Sm3GaO6 in Cmc2_1, orthorhombic by HSE → cell volume V 569.2 Å³, number of atoms in the cell 40
Sc2CoAl3 in P6_3/mmc, hexagonal by r²SCAN → cell volume V 197.4 Å³, number of formula units Z 2
IrS2 (iridium(IV) sulfide) in Pnma, orthorhombic by r2SCAN-L → cell volume V (Z = 8) 410.6 Å³
AgInSiSe4 in I-4, tetragonal by PET-OMat-S (machine-learned potential) → cell volume V (Z = 2) 376.7 Å³
Be4Mg3Se2Te5 in R3m, rhombohedral by HSE → cell volume V (hexagonal axes, 42 atoms) 1053 Å³
Sr3OsO6 in P21/c by r²SCAN → cell volume V 293.2 Å³, number of formula units Z 2, volume per atom 14.66 Å³
Fe3AlNi2 in P3m1, trigonal by GGA-PBEsol (remark: doubtful) → cell volume V (Z = 1) 64.31 Å³
ordered AgI1.5Br0.5 in P2_1/m, monoclinic by r2SCAN+rVV10 → cell volume V (12 atoms) 391.4 Å³
Mg6HfAlB4 in P-6m2, hexagonal by r²SCAN → cell volume V 185.8 Å³, number of formula units Z 1
HgMn2O4 in Fddd, orthorhombic by PBE+U → cell volume V (Z = 8) 720.2 Å³, volume per atom 12.86 Å³
UHICl in R3m by r2SCAN+rVV10 → cell volume V (hexagonal axes, Z = 3) 297.7 Å³
La3TiSc2O9 in Cmmm by WC → cell volume V 384.9 Å³, number of atoms in the cell 30, volume per atom 12.83 Å³
Ba2LaTaO6 in C2/m, monoclinic by GGA-PBEsol → cell volume V 317.0 Å³, number of formula units Z 2
W8Pd in I4/mmm, tetragonal by r²SCAN → cell volume V (Z = 2) 286.0 Å³
Ca2CuBiO4 in P4/mmm, tetragonal by GGA-PBE → cell volume V (Z = 1) 118.2 Å³
NiAl2Ru2 in P4/m, tetragonal by PET-OMat-S (machine-learned potential) → cell volume V 130.6 Å³, number of atoms in the cell 10
Ca2LaTaN4 in I-4m2, tetragonal by MACE-MPA-0 (machine-learned potential) → cell volume V 231.8 Å³, number of atoms in the cell 16, volume per atom 14.48 Å³
PbSrZrSnO6 in P4/mmm, tetragonal by MACE-MPA-0 (machine-learned potential) → cell volume V 287.8 Å³, number of atoms in the cell 20, volume per atom 14.39 Å³
In3GaSb4 in Pmm2, orthorhombic by RPBE → cell volume V 285.9 Å³, number of formula units Z 1
La3As2Se in P-3m1, trigonal by r2SCAN+rVV10 → cell volume V (6 atoms) 174.1 Å³
matlockite-type BaFI in P4/nmm, tetragonal by PET-MAD-S 1.6 (machine-learned potential) → cell volume V (Z = 2) 175.4 Å³
defect stannite zinc gallium selenide by HSE → cell volume V 340.3 Å³, number of formula units Z 2
BaTiAs2O8 in P-3 by GGA-PBEsol → cell volume V 172.4 Å³, number of atoms in the cell 12
CaIn3 in Pm-3m, cubic by r2SCAN+rVV10 → cell volume V 100.6 Å³, number of formula units Z 1
MoFeCoPb in F-43m, cubic by LDA → cell volume V (16 atoms) 222.4 Å³
cubic antiperovskite K3OI by r²SCAN → cell volume V (Z = 1) 148.4 Å³, volume per atom 29.69 Å³
KCaI2Br in P1 by r2SCAN+rVV10 → cell volume V (10 atoms) 408.9 Å³
ThHfZr2TeS11 in Pm, monoclinic by r2SCAN+rVV10 → cell volume V 362.1 Å³, number of formula units Z 1
Mg2ZrGeN4 in P2/m, monoclinic by r²SCAN → cell volume V 84.44 Å³, number of atoms in the cell 8
TiS2 (titanium(IV) sulfide) in I-42d, tetragonal by PET-OMat-S+D3(BJ) (machine-learned potential) → cell volume V 280.9 Å³, number of atoms in the cell 12, volume per atom 23.41 Å³
CoAu in P4/mmm, tetragonal by RPBE → cell volume V (2 atoms) 30.47 Å³, volume per atom 15.23 Å³
CuO2 (copper peroxide) in R-3m, rhombohedral by r2SCAN+D3(BJ) → cell volume V (hexagonal axes, 9 atoms) 87.04 Å³, volume per atom 9.671 Å³